## Rh2MgSi (space group Fm-3m, cubic)
DFT-PBEsol results
volume of the conventional unit cell (Z = 4): 209.4 Å³
volume per atom: 13.09 Å³

## ordered NaMg0.5Zn0.5As (space group P-4m2, tetragonal)
HSE12s results
unit-cell volume: 131.2 Å³
number of atoms in the cell: 6